Computed values

cubic Cu6CaO8 in Fm-3m | r2SCAN+U | unit cell volume: 775.2 Å³ | number of formula units Z: 4
trigonal TcLi2I6 in P-31m | r2SCAN+rVV10 | unit cell volume (9 atoms): 279.5 Å³
orthorhombic CaCO3 in Pnma | DFT (PBE) | unit cell volume (Z = 4): 257.2 Å³
monoclinic AlGdO2 in P21/c | r2SCAN meta-GGA | cell volume V: 814.1 Å³ | number of atoms in the cell: 64 | volume per atom: 12.72 Å³
tetragonal GaCdAgTe3 in I-42d | r2SCAN+rVV10 | cell volume (Z = 8): 1516 Å³
monoclinic ThCaK2O4 in P2/m | r2SCAN meta-GGA | unit-cell volume (Z = 1): 138.4 Å³ | volume per atom: 17.30 Å³
rhombohedral SnGeSb2Te5 in R3m | rev-vdW-DF2 | unit-cell volume (hexagonal axes): 862.9 Å³ | number of formula units Z: 3
Ba3Ru2O7 in I4/mmm | r2SCAN meta-GGA | unit cell volume (24 atoms): 345.6 Å³ | volume per atom: 14.40 Å³
orthorhombic Al6Fe3Ti2Hf in Imm2 | PET-OMat-S (machine-learned potential) | unit cell volume (24 atoms): 336.8 Å³
rhombohedral ZnBaS2O8 in R-3 | r2SCAN+D4 | unit cell volume (hexagonal axes, 36 atoms): 449.6 Å³
triclinic Mo9Ta2 in P-1 | PET-MAD-S 1.6 (machine-learned potential) | volume of the unit cell: 177.3 Å³ | number of formula units Z: 1
tetragonal RuTa7 in I4/mmm | r2SCAN meta-GGA | volume of the unit cell (16 atoms): 277.3 Å³